Simulation summary

Q: What does PBE give for Ga2SiTe (I-42d, No. 122)?
A: The E_f is -0.15 eV/atom.

Task: estimate the r2SCAN result for Bi2Ni3Se2 (C2/m, No. 12).
Answer: E_f -0.23 eV/atom

Q: What does PBE give for Ba2BiNdO6 (P2_1/c, No. 14)?
A: The E_f is -2.34 eV/atom.

Task: estimate the r2SCAN result for PPtTh (P-6m2, No. 187).
Answer: E_f -1.49 eV/atom

Q: What does r2SCAN give for RhSi2Ti2 (P4/mbm, No. 127)?
A: The E_f is -0.93 eV/atom.

Task: estimate the r2SCAN result for Nb6Zr (R-3m, No. 166).
Answer: E_f 0.05 eV/atom

Task: estimate the r2SCAN result for BeFe3Zr2 (P6_3/mmc, No. 194).
Answer: E_f -0.18 eV/atom

Q: What does r2SCAN+rVV10 give for Ni2Te (P-3m1, No. 164)?
A: The E_f is -0.12 eV/atom.